Simulation summary

We ran a learned potential, at 300 K with vibrations, on a structure that the potential relaxed and DFT didn't on Ni₂Co(PO₄)₂ (P2₁, monoclinic) and found that its volume at room temperature from a machine-learned potential including vibrational effects is 10.79 Å^3/atom.